Computed values

| Formula | Symmetry | Method | Result |
|---|---|---|---|
| ZnAgPdHf | F-43m | r2SCAN | average volume per atom 16.6 Å³/atom |
| C15H17NO5S2 | P21 | r2SCAN+rVV10 | zz component of the N electric-field-gradient tensor in its principal axis system -6.84 ×10²¹ V/m²; EFG asymmetry parameter η at the N site 0.37; abs(C_Q) for N 3.38 MHz; highest pure quadrupole resonance frequency of nitrogen 2.85 MHz |
| SnBa2F8 | C2/m | r2SCAN | mean clamped-ion dielectric constant 2.138; n_∞ (orientational average) 1.462 |
| ordered NbGa0.5Al0.5 | P21/m | r2SCAN | R(450 nm) 46 %; R(550 nm) 49 %; R(633 nm) 52 %; R(650 nm) 52 % |